Calculated properties

HSE06 predicts that CdBe3S3Se (Pmm2) has a unit cell volume of 139.0 Å³, a number of formula units Z of 1 and a volume per atom of 17.38 Å³.